r²SCAN predicts that Au$_2$CeNaP$_2$ in P$\bar{3}$m1 has a percentage of solar radiation absorbed by an opaque slab of 59 %, a T$_{vis}$ of a 10 nm film of 28 %, a hyperbolic bandwidth of 0.00 eV and a mean ε2 over 800–2500 nm (interband only, no Drude term) of 8.2.

HSE06 gives a (100)-oriented surface of Bi$_2$O$_5$Ti in Pnma (outermost layer O, subsurface O and Bi, from the bulk band edges) a VBM depth below vacuum of 6.69 eV.

PBEsol+DMFT predicts that Co$_3$FeGe in Cmcm (P = 6 GPa) has a maximum dynamically screened moment of a d shell in the paramagnetic state of 2.477 μB and a highest instantaneous on-site magnetic moment of the d electrons of 2.700 μB.

MACE-MPA-0 (machine-learned potential) predicts that AgO$_8$S$_2$Sc in C2/m (remark: without LO-TO splitting) has an ω$_{max}$(Γ) of 1161 cm⁻¹.

r²SCAN gives AgCLa$_2$ in Cmcm an absorption cross section per unit volume of a small sphere in water from 400 to 700 nm of 18 μm²/μm³ and an absorption cross section per unit volume of a small sphere in water from 700 to 1350 nm of 6.2 μm²/μm³.

r²SCAN predicts that V6FeRu in Pm-3 has an asymptotic Curie temperature of -570 K and a magnon bandwidth W of 86 meV.

r²SCAN gives PtAgAuZn in P4mm an ε″ (interband, 0.5 eV) of 39, an ε″ (interband, 0.75 eV) of 31, an ε″ (interband, 1 eV) of 27, an ε″ (interband, 1.25 eV) of 26, an ε″ (interband, 1.5 eV) of 20 and an ε″ (interband, 2 eV) of 11.

r²SCAN gives Ba2SnF8 in C2/m a second-order elastic constant C$_{11}$ of 98.7 GPa, a second-order elastic constant C$_{12}$ of 14.6 GPa, a second-order elastic constant C$_{13}$ of 50.1 GPa, a second-order elastic constant C$_{22}$ of 89.3 GPa, a second-order elastic constant C$_{23}$ of 22.3 GPa and a second-order elastic constant C$_{33}$ of 89.7 GPa.

r2SCAN+rVV10 shifted to the HSE06 gap predicts that AlGaS$_3$ in Cmc2$_1$ has a long-wavelength limit of the optical refractive index n$_∞$ of 2.39, a high-frequency dielectric constant ε$_∞$ of 5.73, a n(589 nm) of 2.49, a long-wavelength birefringence of 0.178, a birefringence value (Δn) at λ = 589 nm of 0.204 and an Abbe's number of 21.

LDA predicts that B$_2$Ta in Pmmn has a lowest optical-branch frequency at the BZ center (negative for an imaginary mode) of 143.2 cm⁻¹.

r²SCAN predicts that a (20$\bar{2}$1)-oriented surface of CuErSn in P6$_3$/mmc (outermost layer Er, subsurface Sn and, on the other side, outermost layer Sn, subsurface Cu) has a surface energy γ̄ (mean of top and bottom surfaces) of 1.43 J/m2 and a directionally averaged mean tensile surface stress f of 0.9 N/m.

r2SCAN+rVV10 gives AsCu$_2$Te$_4$ in P$\bar{4}$2m an occupation n_5s per Te atom of 1.9, a Te 5s-band center vs. E$_F$ (occupied states) of -11.28 eV, an occupation n_5p per Te atom of 4.3 and a Te 5p-band center vs. E$_F$ (occupied states) of -2.89 eV.